## Ba3Gd4O9 (barium gadolinium oxide) (R3)
HSE06 results
calculated bandgap: 4.6 eV

## Li2V(CO3)(PO4) (P21)
HSE06 results
calculated bandgap: 3.4 eV